1. Ga7AlP8 in F-43m, Si_P center: r2SCAN, against HSE06's band edges min(E_T − E_V, E_C − E_T) for the deepest defect level 0.24 eV, E_A − E_V of the dopant 0.24 eV
2. bismuth telluride in C2/m, H_i center: a hydrogen-like model (on r2SCAN+rVV10's band mass) (remark: a hydrogen-like estimate) min(E_T − E_V, E_C − E_T) for the deepest defect level 0.00 eV, donor CTL below the CB minimum 0.00 eV